Calculated properties

spinel CdIn2Se4 | HSE | calculated band gap: 1.14 eV [experiment: CdIn2Se4 (α): band gap = 1.51 eV (300 K, indirect, unpolarized, absorption)]
Bi4(P2Se6)3 [P21/c] | HSE | calculated band gap: 1.94 eV
WAsBi [I4/mmm], on the lattice of WSbBi | LDA | calculated band gap: 0.00 eV
monoclinic Rh2Ni4In7Sn [Pm] | HSE | calculated band gap: 0.00 eV
Ag5MnTe6 [C2/m] | HSE | calculated band gap: 0.00 eV
Mg3ScS4 [I4/mmm] | HSE | calculated band gap: 0.00 eV
rhombohedral ordered Ba0.8Sr0.2Te [R-3m], ε = +3.6% along [0001], all other strain components zero | r²SCAN | calculated band gap: 2.02 eV
monoclinic TaMo2O8 [Cm] | HSE | calculated band gap: 1.88 eV
rhombohedral Na3TlLa3YSe8 [R-3m] | an optimally tuned hybrid with spin-orbit coupling | calculated band gap: 2.44 eV
Mg2Hf2Pd [I4/mmm] | HSE | calculated band gap: 0.00 eV
orthorhombic RbAgIBr6 [Imm2] | HSE | calculated band gap: 1.10 eV
rhombohedral Ag2PtBr6 [R-3] | HSE | calculated band gap: 2.06 eV